Computed values

With HSE06+D3, we obtain for empressite (AgTe) a unit cell volume (32 atoms) of 774.4 Å³.
With MACE-MPA-0 (machine-learned potential), we obtain for Fe7Co intermetallic (Cmmm, no. 65) a cell volume (Z = 2) of 189.3 Å³ and a volume per atom of 11.83 Å³.
Calculations on ordered Ga0.5Al0.5N (I-42d, no. 122) with r2SCAN yield a cell volume (16 atoms) of 174.2 Å³.
Calculations on MnFe5Al4 intermetallic (P4/mmm, no. 123) with LDA (remark: doubtful) yield a unit-cell volume (10 atoms) of 109.0 Å³.